- AlBNAs (space group R3m, No. 160), -1% equibiaxial strain in (0001): PBEsol on HSE06 bands + SOC (remark: doubtful) directionally averaged hole mobility at 300 K 291.7 cm²/(V s), hole mobility at 300 K averaged over directions in the strained plane 422.7 cm²/(V s), μ_h (300 K, perpendicular to the strained plane) 29.63 cm²/(V s)
- AlBP2 (space group P-4m2, No. 115): PBEsol on HSE06 bands + SOC (remark: doubtful) directionally averaged hole mobility at 300 K 399.1 cm²/(V s), out-of-plane (c-axis) hole mobility at 300 K 387.4 cm²/(V s), average hole mobility perpendicular to the stress at 300 K 396.2 cm²/(V s)
- PbTiO3 (space group P4mm, No. 99): PBEsol on HSE06 bands + SOC directionally averaged hole mobility at 300 K 82.52 cm²/(V s), hole mobility perpendicular to the c axis at 300 K 103.1 cm²/(V s), out-of-plane (c-axis) hole mobility at 300 K 41.38 cm²/(V s)